When FeNbSe4 in P-6m2 is calculated with rev-vdW-DF2 (remark: another spin order may be lower), the total spin moment is 1.43 μB/formula unit.

We ran r2SCAN+D4 on BiAu3Se3 in R3c and found that its total spin moment is 0.00 μB/formula unit.